Calculated properties

DFT (PBEsol) gives RhNi3 (space group I4/mmm) a conventional cell volume (Z = 2) of 90.39 Å³. DFT (PBEsol) gives Hf1 N5 Nb1 Ti1 Zr2 (space group Imm2) a conventional cell volume (Z = 2) of 219.8 Å³ and a volume per atom of 10.99 Å³. r2SCAN+U+rVV10 predicts that MnCrI4 (space group P21212) has a conventional cell volume (Z = 2) of 404.2 Å³. r2SCAN meta-GGA predicts that Rh3 Si1 Y2 (space group R-3m) has a conventional cell volume (hexagonal axes, 18 atoms) of 309.7 Å³ and a volume per atom of 17.21 Å³. OFR2 gives Ag1 H6 Rh1 Tl2 (space group P-3m1) a conventional cell volume (Z = 1) of 135.0 Å³. DFT (PBE) gives C1 N1 Ti1 W1 (space group Pmm2) a conventional cell volume of 41.38 Å³, a number of formula units Z of 1 and a volume per atom of 10.34 Å³. r2SCAN meta-GGA predicts that GaBPAs (space group R3m) has a conventional cell volume (hexagonal axes, Z = 3) of 203.2 Å³. r2SCAN+U predicts that Mn2 Ni1 O6 Re1 (space group R3) has a conventional cell volume (hexagonal axes) of 329.1 Å³ and a number of atoms in the cell of 30.